[DD-r2SCANH with spin-orbit coupling] rubidium hexafluoroniobate in No. 225: excess of the least direct gap over the band gap by DD-r2SCANH = 0.00 eV